Simulation summary

1. α-molybdenum trioxide, substitutional Cl on the O site, site 4c at 0.23 0.25 0.03: HSE (remark: further charges may be stable) (0/+) level relative to the valence band maximum 2.39 eV, (0/+) level's depth below the conduction band minimum 1.16 eV
2. Ca<sub>11</sub>Al<sub>14</sub>O<sub>32</sub> [C2, #5], H at an interstitial site: HSE (-/+) level relative to the valence band maximum 3.98 eV, (-/+) level's depth below the conduction band minimum 0.92 eV
3. dibismuth trimolybdenum dodecaoxide (Bi<sub>2</sub>Mo<sub>3</sub>O<sub>12</sub>) [P2<sub>1</sub>/c, #14], O interstitial: r2SCAN with HSE06 band edges (remark: further charges may be stable) (+/2+) level relative to the valence band maximum 1.04 eV, (+/2+) level's depth below the conduction band minimum 2.65 eV, (0/+) level relative to the valence band maximum 1.08 eV, (0/+) level's depth below the conduction band minimum 2.60 eV, (2-/0) level relative to the valence band maximum 1.90 eV, (2-/0) level's depth below the conduction band minimum 1.78 eV
4. wolframite indium tantalate, In on the Ta site: HSE (-/0) level relative to the valence band maximum 1.19 eV, (-/0) level's depth below the conduction band minimum 4.11 eV, (2-/-) level relative to the valence band maximum 1.46 eV, (2-/-) level's depth below the conduction band minimum 3.84 eV
5. Ag<sub>2</sub>MgSiS<sub>4</sub> [I-4, #82], missing S atom: HSE (0/2+) level relative to the valence band maximum 0.84 eV, (0/2+) level's depth below the conduction band minimum 2.09 eV, (-/0) level relative to the valence band maximum 2.64 eV, (-/0) level's depth below the conduction band minimum 0.29 eV
6. MgSiAsP [I2<sub>1</sub>2<sub>1</sub>2<sub>1</sub>, #24], substitutional Al on the Mg site: r2SCAN with HSE06 band edges (0/+) level relative to the valence band maximum 1.85 eV, (0/+) level's depth below the conduction band minimum 0.04 eV
7. cadmium telluride (CdTe) [P6<sub>4</sub>22, #181], missing Te atom: DD-RSH-CAM (remark: further charges may be stable) (0/2+) level relative to the valence band maximum 1.07 eV, (0/2+) level's depth below the conduction band minimum 0.07 eV
8. monoclinic hafnium oxide [P2<sub>1</sub>/c, #14], pair made of substitutional Si on the Hf site and substitutional Ta on the Hf site: PBE0 (remark: some electrons of Si_Hf–Ta_Hf(-2) may be the host's own) (2-/-) level relative to the valence band maximum 5.48 eV